First-principles data

With DFT-HSE06, we obtain for Cr5LiS8 in Cm a computed lowest direct bandgap of 2.25 eV.

Calculations on Ag2SbTe in Amm2 with DFT-r2SCAN yield a ħω_p (intraband, unscreened) of 5.68 eV, a lowest bare plasma energy over all polarisations of 3.02 eV, a position of the lowest plasmon resonance of 3.19 eV, a width of the transparent region above the plasmon frequency of 0.00 eV, a quasi-static Q_LSPR (−ε_1/ε_2) at 633 nm of 0.69 and a solar absorptivity of the opaque material of 35 %.

With r2SCAN+rVV10, we obtain for Bi3YLa2 in P-3m1 a 5d-projected electron count per La site in the occupied bands of 2.0, a 4f-projected electron count per La site in the occupied bands of 0.2, an occupied La 4f band center relative to the Fermi level of -1.25 eV, a 4d-projected electron count per Y site in the occupied bands of 1.9, a 6s-projected electron count per Bi site in the occupied bands of 1.6 and an occupied Bi 6s band center relative to the Fermi level of -10.40 eV.

With DFT-r2SCAN, we obtain for BiPtMg in F-43m an incompressibility of 92 GPa.

With LAK, we obtain for layered TiLiS2 in P-3m1 (remark: doubtful: it includes the strain energy of another functional's geometry) an enthalpy of formation of -1.58 eV per atom.

Calculations on AgOF in P-1 with DFT-HSE06 yield a computed lowest direct bandgap of 2.04 eV.

With r2SCAN+rVV10 with HSE06 band edges, we obtain for a vertical AlOCl/BiClTe heterostructure of monolayers a ΔE_c (AlOCl relative to BiClTe) of 3.02 eV.

Calculations on Ga2SiO4F2 in Pnma with DFT-r2SCAN yield a Pugh's ratio B/G of 1.67, a longitudinal elastic wave velocity (v_l) of 7.47 km s⁻¹, a transverse acoustic velocity of 4.31 km s⁻¹, a mean sound velocity v_m of 4.78 km s⁻¹, a Debye temp. of 654 K and a κ_min of 1.9 W m-1 K-1.

With DFT-r2SCAN, we obtain for InRh4Ca in F-43m a principal component of the electric field gradient at the calcium site of 0.00 ×10²¹ V/m², a principal component of the electric field gradient at the rhodium site of 0.26 ×10²¹ V/m², a (V_xx − V_yy)/V_zz at the Rh site of 0.00 and a principal component of the electric field gradient at the indium site of 0.00 ×10²¹ V/m².

Calculations on a-Hf0.76Al0.18La0.06O1.28N0.4 with r2SCAN+rVV10 (remark: a learned potential made the glass; this method failed its lab check; its conductivities tend to be low) yield a κ_AF at 100 K of 0.381 W m-1 K-1, a κ_AF at 150 K of 0.524 W m-1 K-1, a κ_AF at 200 K of 0.636 W m-1 K-1, a κ_AF at 250 K of 0.720 W m-1 K-1, a κ_AF at 400 K of 0.860 W m-1 K-1 and a κ_AF at 500 K of 0.904 W m-1 K-1.

With DFT-r2SCAN, we obtain for CaRhPt2B in P4/mmm a principal component of the electric field gradient at the boron site of -0.07 ×10²¹ V/m², a (V_xx − V_yy)/V_zz at the B site of 0.00, an absolute value of eQV_zz/h at the boron nucleus of 0.068 MHz and a max. NQR freq. (B) of 0.034 MHz.

Calculations on VZn3 in P63/mmc with DFT-HSE06 (remark: doubtful) yield a spin polarization P close to the Fermi level of -26.80 %.